Crystal & Symmetry & Theory & Remark & Net magnetic moment [μB/formula unit] \\
\hline
Ca2Fe2O5 & Pnma & HSE06+D3 & in its own antiferromagnetic order & 0.00 \\
Ba2TiTeO6 & Fm-3m & HSE & - & 0.00 \\
Y$_2$FeC$_4$ & Ibam & r²SCAN & - & 0.00 \\
AgCdGaS3 & Cm & r²SCAN+rVV10 & - & 0.00 \\